Computed values

The dilute limit of Mn doping in rock-salt HfN was studied in DFT (r2SCAN) (remark: it replaces Hf), where its solution energy E_sol at solute saturation equals 0.89 eV, its relaxation volume ΔV_rel equals -1.1 Å³ per solute atom and its solute magnetic moment equals 4.0 Bohr magnetons.

CsSc(SeO3)2 [Pnma] was studied in DFT (r2SCAN), where its electronic dielectric constant equals 3.17, its refraction index equals 1.78, its double refraction equals 0.163, its reflectance in the transparent region below the gap equals 0.079, its α_e equals 17.4 Å³ per formula unit and its max. polar LO freq. equals 893 cm^-1.

Within r2SCAN+rVV10, Zn(NH3)CO3 [Pna2_1] is found to have an rms displacement of H along the a axis at 298 K of 0.237 Å, a √⟨u_b²⟩ of H at 298 K of 0.241 Å and a root mean square atomic displacement (H, ∥ c, 298 K) of 0.231 Å.

YCo2Si [Pnma] (double counting: fixed, bands: r2scan, kelvin: 600) was studied in r2SCAN+DMFT at 600 K with a fixed double counting, paramagnetic, where its band gap of the paramagnetic state from DMFT equals 0.0 eV, its ratio of the DMFT effective mass to the band mass equals 1.46, its γ_DMFT per f.u. equals 16.4 mJ/(mol K²), its largest PM-state long-lived site magnetic moment along one axis calculated with DMFT equals 0.28 Bohr magnetons and its largest equal-time local moment ⟨m_z²⟩^(1/2) from dynamical mean-field theory (DMFT) equals 1.38 Bohr magnetons.

Within DFT (r2SCAN), LaPd9Bi2 [P4/mmm] is found to have a shortest Pd–Pd distance of 2.86 Å, a distance between the nearest palladium and bismuth atoms of 2.88 Å and a distance between the nearest lanthanum and palladium atoms of 2.94 Å.

Within DFT (r2SCAN), the (100) surface of Al5Si18C20PN4 [Pm] (remark: may be polar) is found to have a surface energy σ of 3.02 J/m².

RbAgF2 [R-3m] was studied in DFT (LDA), where its mean atomic volume equals 21.9 Å3/atom.

Within r2SCAN with HSE06 band edges, a Ga_Be center in CuBeGaSe3 [Cm] (remark: further charges may be stable) is found to have a transition level (−/+) above E_v of 1.51 eV and a transition level (−/+) below E_c of 0.28 eV.

Within r2SCAN with HSE06 band edges, a Zn_i center in zinc-blende ZnS [F-43m] is found to have a number of unpaired spins in charge state +2 of 0.00, a number of unpaired spins in charge state +1 of 1 and a number of unpaired spins in charge state 0 of 0.00.

Cu2CaSiS3Se [Cm] was studied in QSGW, where its computed band gap equals 3.24 eV.

Within DFT (r2SCAN), Zr2Ir6B [Fm-3m] is found to have a G-modulus of 154 GPa, a Young's modulus of elasticity of 392 GPa, a Poisson's ratio σ of 0.28, a density ρ of 17 g/cc, an inverse volume compressibility of 292 GPa and a universal anisotropy of 0.02.

RbCoMnCl6 [P1] was studied in r2SCAN+U+rVV10, where its formation energy from the elements equals -1.41 eV atom⁻¹.

C14H17ClO3S [P21] was studied in r2SCAN+rVV10, where its m_e*[010] equals 15 m0 and its m_e* along a equals 17 m0.

K3Pb2ZrS6 [C2/m] was studied in r2SCAN+rVV10, where its mean atomic volume equals 25.9 Å3/atom.

The N_C–Si_C center in 4H-SiC was studied in hybrid DFT (HSE06) (remark: at or just beyond a band edge in HSE06), where its double donor level (+/2+) above E_v equals -0.04 eV and its double donor level (+/2+) below E_c equals 3.18 eV.

Within r2SCAN+rVV10, β-WSi2 is found to have a density ρ of 10.01 g/cc, an E_compound − E_competing phases of 72 meV/atom and an E_coh per atom of 6.27 eV atom⁻¹. Measurements on it find a density of 10.12 g/cm³ (CrSi2 type (C40), X-ray density).